{"compound": "Ag3Sn2Si3P6", "space_group": "I-43m", "system": "substitutional Ge on the P site, in the growth that favours it most", "method": "r2SCAN with HSE06 band edges", "defect formation energy at mid-gap [eV]": -0.08}
{"compound": "LaZr3", "space_group": "Cmmm", "method": "DFT-r2SCAN", "bulk modulus K [GPa]": 67}
{"compound": "Li7V5S12", "space_group": "P-1", "method": "DFT-r2SCAN", "max. atomic moment [μB]": 1.69, "saturation magnetisation μ_0M_s [T]": 0.24, "energy gain of the FM state over the most stable alternative spin configuration [meV per magnetic atom]": 5}
{"compound": "Lu3NbO7", "space_group": "P-1", "system": "conduction electrons", "method": "HSE06 with spin–orbit coupling", "max. power factor/τ (T = 300 K) [×10¹⁰ W/(m K² s)]": 9.4, "max. power factor/τ (T = 600 K) [×10¹⁰ W/(m K² s)]": 19, "max. power factor/τ (T = 900 K) [×10¹⁰ W/(m K² s)]": 28}